{"formula": "Ag5CuS3", "sg": "C2/m", "xc": "r²SCAN", "silver 4d density of states at the Fermi energy per eV per silver atom": 0.003, "copper 3d density of states at the Fermi energy per eV per copper atom": 0.019, "sulfur 3p density of states at the Fermi energy per eV per sulfur atom": 0.014}